Simulation summary

Compound  Symmetry  Theory  Result
laitakarite (Bi₄Se₃)  -  r²SCAN+rVV10  cell volume V (hexagonal axes) 643.6 Å³; number of atoms in the cell 21
Sr2Fe2BiAsN  Cm  PET-OMat-S (machine-learned potential)  cell volume V (14 atoms) 294.1 Å³
In₄AlAsSb₄  R3m  HSEsol  cell volume V (hexagonal axes, 30 atoms) 947.0 Å³
luzonite-type Al₀.₂₅Ga₀.₇₅As  -  GFN1-xTB (tight binding)  cell volume V 187.2 Å³; number of atoms in the cell 8